Task: estimate the DFT (r2SCAN) result for Ti2Ta4V (P-1).
Answer: magnitude of the Ti spin magnetic moment with spin-orbit coupling 0.33 Bohr magnetons and magnitude of the V spin magnetic moment with spin-orbit coupling 1.41 Bohr magnetons

Task: estimate the r2SCAN + SOC result for CrCs₂Br₂Cl₂ (#64).
Answer: magnetic anisotropy energy density 0.00 MJ/m³, E_MAE 0.00 meV per magnetic atom and spin contribution to the magnetization 0.20 T

Task: estimate the r2SCAN+rVV10 result for NaAg2SbBr8 (P2/m).
Answer: electric field gradient V_zz at Na -0.33 ×10²¹ V/m², quadrupole asymmetry parameter for sodium 0.47, unsigned quadrupole coupling constant (QCC) of Na 0.823 MHz, highest ν_NQR(Na) 0.426 MHz, electric field gradient V_zz at Ag 1.58 ×10²¹ V/m² and quadrupole asymmetry parameter for silver 0.92

Task: estimate the DFT (r2SCAN) result for Ag7MgF12 (R-3).
Answer: magnetization 0.086 T and spin polarisation P(E_F) -94 %

Task: estimate the DFT (r2SCAN) result for Ba₄HfRu₃O₁₂ (barium hafnium ruthenium oxide) (#166).
Answer: average Bader volume per Ba atom 22.2 Å³, average Bader volume per Hf atom 9.7 Å³, average Bader volume per Ru atom 10.3 Å³ and average Bader volume per O atom 12.5 Å³

Task: estimate the DFT (r2SCAN) result for BeCN₂ (#122).
Answer: shear modulus 55 GPa and Young's modulus 143 GPa

Task: estimate the hybrid DFT (HSE06) result for stenonite (Sr₂AlCO₃F₅).
Answer: total magnetic moment per atom 0.00 Bohr magnetons per atom

Q: What does r2SCAN+rVV10 give for PtS₂ (platinum sulfide) (#166)?
A: The ΔE_f is -0.43 eV per atom.
Measurements on PtS2 (P-3m1) find a formation enthalpy of -108.8 kJ/mol, or -0.3759 eV/atom.